First-principles data

r2SCANh run on Cs2Sb (space group Pnma) finished: formation enthalpy = -0.60 eV per atom